With r2SCAN, we obtain for a Bi-for-Cu substitution (Bi_Cu) in triclinic CuWO4 (1-in-4 replacement) (remark: not the ground state; doubtful: two programs disagree under PBEsol) a net spin magnetisation per cell of 2 Bohr magnetons.
Calculations on a Cd-for-Fe substitution (Cd_Fe) in CaFeSbO5 [C2/c] (1-in-4 replacement) with r2SCAN+rVV10 yield a net spin magnetisation per cell of 6 Bohr magnetons and a highest spin magnetic moment among all atomic sites of 3.833 Bohr magnetons.
Calculations on a Mn-for-Ta substitution (Mn_Ta) in trirutile-type NiTa2O6 (1-in-8 replacement) with LDA+U (remark: doubtful: the moment doesn't fit the electron count, so bands are partly filled on this k-mesh) yield a net spin magnetisation per cell of 10.1 Bohr magnetons and a highest spin magnetic moment among all atomic sites of 3.008 Bohr magnetons.
Calculations on the neutral F interstitial (F_i) in ordered CsBr0.6I0.4 [C2/m] (supercell of 30 atoms) with PBEsol yield a net spin magnetisation per cell of 0.978 Bohr magnetons and a highest spin magnetic moment among all atomic sites of 0.151 Bohr magnetons.
Calculations on a Mg-for-Al substitution (Mg_Al) in Cu2InAlO4 [Imm2] (1-in-4 replacement) with r2SCAN yield a net spin magnetisation per cell of 1 Bohr magnetons and a highest spin magnetic moment among all atomic sites of 0.137 Bohr magnetons.
Calculations on an I-for-Te substitution (I_Te) (site 2 of 2) in BiTe2Br4 [P-1] (1-in-8 replacement) with rVV10 yield a net spin magnetisation per cell of 1 Bohr magnetons and a highest spin magnetic moment among all atomic sites of 0.225 Bohr magnetons.
Calculations on a neutral Sc vacancy defect (Vac_Sc) (site 3 of 4) in ordered Sc0.625Al0.375N [P4mm] (supercell of 32 atoms) with HSE06 (remark: doubtful) yield a net spin magnetisation per cell of 0.500 Bohr magnetons and a highest spin magnetic moment among all atomic sites of 0.633 Bohr magnetons.
Calculations on a vanadium-for-Ti substitution (site 1 of 3) in HfTi3C2N2 [P4mm] (1-in-12 replacement) with r2SCAN (remark: doubtful) yield a net spin magnetisation per cell of 1.397 Bohr magnetons and a highest spin magnetic moment among all atomic sites of 1.575 Bohr magnetons.
Calculations on B substituting for C in K2NaAg3C6N6 [P-31m] (1 in 12) with r2SCAN+rVV10 (remark: doubtful: it relaxed to a cell whose proportions differ from the given one's by over 8%) yield a net spin magnetisation per cell of 0.999 Bohr magnetons and a highest spin magnetic moment among all atomic sites of 0.092 Bohr magnetons.
Calculations on Cu substituting for Mg (site 2 of 2) in MgHgS2 [Cm] (1 in 8) with GAM yield a net spin magnetisation per cell of 0.999 Bohr magnetons and a highest spin magnetic moment among all atomic sites of 0.312 Bohr magnetons.
Calculations on a Ni-for-Al substitution (Ni_Al) (site 2 of 3) in Al4CO4 [Cmc21] (1-in-24 replacement) with MGGAC yield a net spin magnetisation per cell of 3.014 Bohr magnetons and a highest spin magnetic moment among all atomic sites of 1.967 Bohr magnetons.
With PBEsol, we obtain for an Ir-for-Ta substitution (Ir_Ta) in Ta2O5 [Cmmm] (1-in-8 replacement) (remark: doubtful: the moment doesn't fit the electron count, so bands are partly filled on this k-mesh) a net spin magnetisation per cell of 1.778 Bohr magnetons and a highest spin magnetic moment among all atomic sites of 0.670 Bohr magnetons.
Calculations on a neutral Cu vacancy defect (Vac_Cu) in KCu2BiCl6 [P-1] (supercell of 30 atoms) with PBEsol (remark: doubtful: it relaxed to a cell whose proportions differ from the given one's by over 8%) yield a net spin magnetisation per cell of 1 Bohr magnetons and a highest spin magnetic moment among all atomic sites of 0.169 Bohr magnetons.
With LDA, we obtain for a neutral K vacancy defect (Vac_K) (site 3 of 3) in K3NaZn2Sn2 [Pm] (supercell of 32 atoms) (remark: doubtful) a net spin magnetisation per cell of 0.301 Bohr magnetons and a highest spin magnetic moment among all atomic sites of 0.091 Bohr magnetons.
With r2SCAN+D3(BJ), we obtain for TiIn7As5Sb3 [Cm] (pair in the middle configuration) a net spin magnetisation per cell of 1.926 Bohr magnetons and a highest spin magnetic moment among all atomic sites of 0.885 Bohr magnetons.